Computed values

crystal  symmetry  functional  remark  volume [Å³ per atom]
TlCaF3  Pm-3m, #221  DFT (PBEsol)  doubtful: two programs disagree under PBEsol  17